First-principles data

compound  symmetry  method  result
ScCo8  I4/mmm  r²SCAN  electron occupation of the 3d subshell per scandium atom 2.1; scandium 3d band centre (filled states only, Fermi level at zero) -2.65 eV; electron occupation of the 3d subshell per cobalt atom 7.8; cobalt 3d band centre (filled states only, Fermi level at zero) -2.78 eV
SrInIO₆  P3̄1c  r²SCAN  electron occupation of the 5s subshell per indium atom 0.5; occupied In 5s band center relative to the valence band maximum -4.79 eV; electron occupation of the 5p subshell per indium atom 0.7; occupied In 5p band center relative to the valence band maximum -3.19 eV; electron occupation of the 5p subshell per iodine atom 1.4; occupied I 5p band center relative to the valence band maximum -5.63 eV
C₁₁H₁₀Cl₂N₂O₄  P1̄  r2SCAN+rVV10  electron occupation of the 2p subshell per nitrogen atom 3.3; occupied N 2p band center relative to the valence band maximum -5.57 eV; electron occupation of the 3p subshell per chlorine atom 5.1; occupied Cl 3p band center relative to the valence band maximum -3.48 eV
Rb₂Al₂As₂O₇  P3̄m1  r²SCAN  electron occupation of the 4p subshell per rubidium atom 6.0; occupied Rb 4p band center relative to the valence band maximum -9.16 eV; electron occupation of the 3p subshell per aluminum atom 0.7; occupied Al 3p band center relative to the valence band maximum -3.35 eV; electron occupation of the 4s subshell per arsenic atom 1.3; occupied As 4s band center relative to the valence band maximum -6.53 eV
RbAg₃TeSe  C2/m  r2SCAN+rVV10  electron occupation of the 5p subshell per tellurium atom 4.9; occupied Te 5p band center relative to the valence band maximum -2.49 eV; electron occupation of the 4p subshell per selenium atom 5.0; occupied Se 4p band center relative to the valence band maximum -2.76 eV
BaSnGe₃O₉  P6̄c2  r²SCAN  electron occupation of the 5p subshell per barium atom 5.9; occupied Ba 5p band center relative to the valence band maximum -10.18 eV; electron occupation of the 5s subshell per tin atom 0.6; occupied Sn 5s band center relative to the valence band maximum -6.37 eV; electron occupation of the 5p subshell per tin atom 0.9; occupied Sn 5p band center relative to the valence band maximum -3.67 eV
RbNaMoS4  P21/m  r2SCAN+rVV10  electron occupation of the 4p subshell per rubidium atom 6.0; occupied Rb 4p band center relative to the valence band maximum -9.88 eV; electron occupation of the 4d subshell per molybdenum atom 4.9; electron occupation of the 3p subshell per sulfur atom 4.6; occupied S 3p band center relative to the valence band maximum -1.77 eV
Fe2Pd9Ag  P4/mmm  r²SCAN  electron occupation of the 3d subshell per iron atom 6.3; iron 3d band centre (filled states only, Fermi level at zero) -4.04 eV; electron occupation of the 4d subshell per palladium atom 9.3; palladium 4d band centre (filled states only, Fermi level at zero) -2.74 eV; electron occupation of the 4d subshell per silver atom 9.8; silver 4d band centre (filled states only, Fermi level at zero) -4.36 eV
Sr₆SbAs₂I₃  C2/m  r2SCAN+rVV10  electron occupation of the 4p subshell per arsenic atom 5.0; occupied As 4p band center relative to the valence band maximum -0.72 eV; electron occupation of the 5p subshell per iodine atom 5.7; occupied I 5p band center relative to the valence band maximum -3.85 eV
PuIr2Si2  P4/nmm  r²SCAN  electron occupation of the 3p subshell per silicon atom 2.6; silicon 3p band centre (filled states only, Fermi level at zero) -4.24 eV
C₁₅H₉F₉Sn  P1̄  r2SCAN+rVV10  electron occupation of the 1s subshell per hydrogen atom 0.8; occupied H 1s band center relative to the valence band maximum -5.73 eV; electron occupation of the 2p subshell per fluorine atom 5.2; occupied F 2p band center relative to the valence band maximum -6.05 eV
LaCo₄Ge₆  I4̄2m  r²SCAN  electron occupation of the 5d subshell per lanthanum atom 2.4; lanthanum 5d band centre (filled states only, Fermi level at zero) -3.78 eV; electron occupation of the 4f subshell per lanthanum atom 0.2; lanthanum 4f band centre (filled states only, Fermi level at zero) -2.18 eV; electron occupation of the 3d subshell per cobalt atom 8.0; cobalt 3d band centre (filled states only, Fermi level at zero) -2.14 eV